r²SCAN gives ScIr₃B₄ (space group P6₃/m) a ρλ along the worst axis of 61.2 ×10⁻¹⁶ Ω m².
r²SCAN gives Zr₆NiAu₂ (space group P6̄2m) a bulk modulus of 122 GPa.
r2SCAN+rVV10 gives the (0001) tripotassium arsenide surface (space group P6₃/mmc) (terminated by K over KAs) an E_surf of 0.28 J m-2.
r²SCAN predicts that the (311) antifluorite dimagnesium silicide surface (17.2-Å-thick slab) has a surface electron affinity (EA) of 3.70 eV.